Compound  Symmetry  Functional  Result
orthorhombic chromous fluoride (CrF2)  #55  r2SCAN+U  unit cell volume 162.8 Å³; number of atoms in the cell 12
monoclinic Y3Ru2Sn3  #12  DFT (r2SCAN)  unit cell volume 379.8 Å³; number of atoms in the cell 16; volume per atom 23.74 Å³
Zr3C2N  P63/mcm  PET-OMat-S (machine-learned potential)  unit cell volume (12 atoms) 153.0 Å³; volume per atom 12.75 Å³
triclinic LuMgV2O6  #1  r2SCAN+U  unit cell volume (10 atoms) 106.6 Å³; volume per atom 10.66 Å³
SrCu2O3  Cmmm  DFT (PBEsol)  unit cell volume (Z = 2) 157.0 Å³
orthorhombic BaAg2Sn2  #69  DFT (r2SCAN)  unit cell volume 540.9 Å³; number of formula units Z 4
Ba2SrPbS4  P2/m  DFT (r2SCAN)  unit cell volume (Z = 1) 240.3 Å³
orthorhombic Ti2PtCuAl4  #38  r2SCAN+SOC  unit cell volume (16 atoms) 247.1 Å³
InAl2Sb3  P3m1  DFT (r2SCAN)  unit cell volume 188.0 Å³; number of formula units Z 1
tetragonal RuPt2AuAl2  #115  r2SCAN+SOC  unit cell volume (6 atoms) 104.7 Å³
monoclinic Ca2Mn(AsO4)2·2H2O  #14  r2SCAN+U+rVV10  unit cell volume 405.8 Å³; number of atoms in the cell 38
rhombohedral tungsten(VI) chloride (WCl6)  #148  rev-vdW-DF2  unit cell volume (hexagonal axes) 525.0 Å³; number of formula units Z 3
hexagonal LiZrTa  #194  PET-OMat-S (machine-learned potential)  unit cell volume 108.3 Å³; number of formula units Z 2
rhombohedral LiSrGa3  #166  DFT (r2SCAN)  unit cell volume (hexagonal axes) 646.8 Å³; number of atoms in the cell 30; volume per atom 21.56 Å³
GeNb2SiSb2  P-4m2  optB86b-vdW  unit cell volume 112.9 Å³; number of formula units Z 1; volume per atom 18.82 Å³
LaAlH6  R-3m  DFT (r2SCAN)  unit cell volume (hexagonal axes) 232.1 Å³; number of atoms in the cell 24; volume per atom 9.670 Å³
tetragonal Y2Pt2In  #127  hybrid DFT (HSE06)  unit cell volume (Z = 2) 219.8 Å³; volume per atom 21.98 Å³
rhombohedral Pd2CuSn4  #166  PET-OMat-S (machine-learned potential)  unit cell volume (hexagonal axes) 450.8 Å³; number of formula units Z 3
hexagonal In2Bi  #194  TM  unit cell volume (Z = 2) 163.8 Å³; volume per atom 27.30 Å³
tetragonal WMo2  #139  DFT (r2SCAN)  unit cell volume 94.38 Å³; number of formula units Z 2
Hf3Ti2Sn  Cmmm  DFT (r2SCAN)  unit cell volume 246.0 Å³; number of formula units Z 2
Li2CaGeSe2S2  Fmm2  DFT (PBEsol)  unit cell volume (32 atoms) 656.6 Å³
orthorhombic ordered PbTe0.5Se0.5  #47  HISS  unit cell volume (12 atoms) 380.4 Å³
CdHg3STe3  Amm2  LDA+U  unit cell volume 498.1 Å³; number of formula units Z 2